When GeSi₂ (P-1, No. 2) is calculated with PBEsol, the unit cell volume is 125.1 Å³ and the number of atoms in the cell is 6.

When Zn₂Pt₄La (I4/mmm, No. 139) is calculated with PBEsol, the unit cell volume (Z = 2) is 237.8 Å³.

We ran MACE-MPA-0 (machine-learned potential) on MgGeS₃ (C2/c, No. 15) and found that its unit cell volume (40 atoms) is 855.0 Å³.

We ran PBEsol on Au₅SiSb (P4/mmm, No. 123) and found that its unit cell volume is 128.3 Å³ and its number of atoms in the cell is 7.

When Li₈Ge (I4/mmm, No. 139) is calculated with vdW-DF-C09, the unit cell volume is 318.2 Å³, the number of formula units Z is 2 and the volume per atom is 17.68 Å³.

We ran r2SCAN on ZrGeO₄ (Cmmm, No. 65) and found that its unit cell volume is 133.8 Å³ and its number of atoms in the cell is 12.

We ran PBEsol on Ta₂SrBa₃O₉ (P-3m1, No. 164) and found that its unit cell volume is 230.4 Å³ and its number of atoms in the cell is 15.

We ran r2SCAN on Au₂BaSi₂ (I4/mmm, No. 139) and found that its unit cell volume (Z = 2) is 221.1 Å³.